First-principles data

orthorhombic Ba2GdC2O6F3 (space group Pbcn, #60)
functional: r2SCAN meta-GGA
barium electric field gradient (Vzz): -7.62 ×10²¹ V/m²
(Vxx − Vyy)/Vzz at the Ba site: 0.57
magnitude of the Ba quadrupole coupling constant: 43.5 MHz
highest-frequency Ba NQR line: 22.9 MHz
gadolinium electric field gradient (Vzz): 3.15 ×10²¹ V/m²
(Vxx − Vyy)/Vzz at the Gd site: 0.54

orthorhombic TiBa2S4 (space group Pnma, #62), conduction-band electrons
functional: HSE06 + spin-orbit coupling
thermoelectric power (TEP) at 900 K with doping of 1e+18 per cubic centimetre: -645 uV/K
thermoelectric power (TEP) at 900 K with doping of 1e+19 per cubic centimetre: -448 uV/K
thermoelectric power (TEP) at 900 K with doping of 1e+20 per cubic centimetre: -259 uV/K
thermoelectric power (TEP) at 900 K with doping of 1e+21 per cubic centimetre: -116 uV/K

orthorhombic RhCo5W2 (space group Amm2, #38)
functional: r2SCAN meta-GGA
rhodium electric field gradient (Vzz): 2.61 ×10²¹ V/m²
(Vxx − Vyy)/Vzz at the Rh site: 0.69

hexagonal InHf2N (space group P63/mmc, #194)
functional: DFT-LDA
mean atomic volume: 16.0 A^3/atom